Formula, Symmetry, Case, Method, Remark, Result, lab value
CoPb2CsO6, "P-31m, no. 162", -, r²SCAN+rVV10, -, bulk modulus 60 GPa, -
BPS4, I222, -, r2SCAN meta-GGA, -, density 1.98 g/cm³; cohesive energy 3.93 eV/atom, "density = 2.12 g/cm³ (α, orthorhombic, calculated from measured lattice parameters, X-ray)"
1H-AlCaSi, -, -, r²SCAN+rVV10, -, states at Fermi level 0.318 per eV per atom, -
Al2InN3, "I-4m2, no. 119", (001) in-plane biaxial strain of -3%, optB88-vdW, doubtful, hole mass (harmonic mean over directions) 0.528 m_e, -
TiSnS3, Pnma, -, r²SCAN+rVV10, -, energy above competing phases 32 meV/atom, -
Hg5Se2Te3, "R3m, no. 160", -, DFT (PBE), without LO-TO splitting, highest zone-center phonon 151 cm⁻¹, -
hexagonal CdLiBO3, -, -, HSE06 hybrid DFT, -, calculated least direct gap 4.16 eV; density 4.53 g/cm³; energy above competing phases -35 meV/atom, "density = 4.5 g/cm³ (hexagonal, single crystal)"
AlCuAg, "P3m1, no. 156", -, DFT (PBEsol), -, density of states within about 0.2 eV of the Fermi level 0.305 states/eV per atom; mean Fermi velocity 9.201 10⁵ m/s; shear modulus (Hill average) 39.35 GPa; Young's modulus (Hill average) 106.5 GPa; elastic constant C11 176.5 GPa; elastic constant C12 99.52 GPa, -